1. grossite calcium dialuminate: r²SCAN highest infrared-active longitudinal optical mode frequency 1007 1/cm
2. Ga2Al2Sb2O9 (space group Pbam): r²SCAN highest infrared-active longitudinal optical mode frequency 905 1/cm
3. Li3BO3 (space group P21/c): r²SCAN highest infrared-active longitudinal optical mode frequency 1406 1/cm
4. TiRb3F7 (space group P4/mbm): r²SCAN highest infrared-active longitudinal optical mode frequency 658 1/cm
5. NaUO3 (space group Pnma): r2SCAN+U and HSE06 highest infrared-active longitudinal optical mode frequency 738 1/cm
6. Zr2As2O12S (space group Cc): r²SCAN highest infrared-active longitudinal optical mode frequency 1216 1/cm
7. FeCo3S4 (space group P-43m): r2SCAN+U and HSE06 highest infrared-active longitudinal optical mode frequency 373 1/cm
8. IrSr3O6 (space group P21/c): r2SCAN and HSE06 highest infrared-active longitudinal optical mode frequency 708 1/cm
9. ErNaP2S6 (space group P-1): r²SCAN highest infrared-active longitudinal optical mode frequency 639 1/cm
10. Bi2OS2 (space group P4/nmm): r2SCAN and r2SCAN+rVV10 highest infrared-active longitudinal optical mode frequency 513 1/cm
11. CrMnMg14O16 (space group Pmmm): r2SCAN+U and HSE06 highest infrared-active longitudinal optical mode frequency 712 1/cm